orthorhombic dilithium sulfate (Li₂SO₄) (No. 63) / r2SCAN / energy above the ground-state hull 35 meV atom⁻¹ / energy of cohesion 4.50 eV atom⁻¹ / crystallographic density Dx 2.69 g/cm3 [observed: Li2SO4 (P21/c): density = 2221 kg/m³, or 2.221 g/cm³]
Sr3YFeO6 (R-3c) / r²SCAN+U / energy above the ground-state hull 27 meV atom⁻¹ / crystallographic density Dx 5.30 g/cm3